DFT results

We ran r2SCAN+U on CuFe2O4 [Imma] and found that its K_0 is 171 GPa. When tetragonal Hf5Mn4Ga [P4/mmm, No. 123] is calculated with DFT-r2SCAN, the highest spin moment in any atom-centred sphere is 3.06 μB. We ran r2SCAN+U+rVV10 shifted to the HSE06 gap on trigonal CsLiMnCl6 [P312, No. 149] and found that its calculated energy difference ΔE (absorption onset minus band gap) is 0.13 eV, its optical absorption edge at 10 μm⁻¹ (direct transitions only) is 2.55 eV, its linear absorption coefficient (direct transitions, 589 nm) is 0.00 per μm and its ideal solar cell efficiency for a 0.5 μm thick absorber with direct absorption only is 13.4 %. We ran PET-MAD-S 1.6 (machine-learned potential) on LaYPtPd [Amm2] and found that its lowest q = 0 optical phonon frequency ν_opt (minus sign if imaginary) is 64.13 cm-1. When monoclinic Rb2CdP2S6 [P2_1/c, No. 14] is calculated with r2SCAN+rVV10, the V_zz at the Rb nucleus is -2.62 ×10²¹ V/m², the electric field gradient asymmetry η at the rubidium nucleus is 0.94, the magnitude of e²qQ/h at the Rb site is 8.45 MHz, the highest-frequency Rb NQR line is 4.81 MHz, the V_zz at the Cd nucleus is 4.02 ×10²¹ V/m² and the electric field gradient asymmetry η at the cadmium nucleus is 0.23. When trigonal NiInGaF6 [P312, No. 149] is calculated with r2SCAN+U, the V_zz at the F nucleus is -7.86 ×10²¹ V/m² and the electric field gradient asymmetry η at the fluorine nucleus is 0.84. We ran DFT-r2SCAN on tetragonal CaFeRhAs2 [I-4m2, No. 119] and found that its volumetric mass density is 6.42 g/cm^3. When Rb2SiF6 [Fm-3m] is calculated with DFT-r2SCAN, the ΔH_f is -3.4 eV per atom. Measurements on it find a formation enthalpy of -678.4 kcal/mol (298 K).